Calculated properties

r²SCAN run on trigonal lead plutonium ruthenium oxide (PbPuRuO6) [P-31c, No. 163] finished: sizes of spin moments (with spin-orbit coupling, Pu) = 2.55 μB, sizes of spin moments (with spin-orbit coupling, Ru) = 1.44 μB, sizes of spin moments (with spin-orbit coupling, O) = 0.15 μB
r²SCAN+U run on monoclinic potassium indium tungsten fluoride (KIn2WF8) [C2/m, No. 12] finished: sizes of spin moments (with spin-orbit coupling, W) = 0.90 μB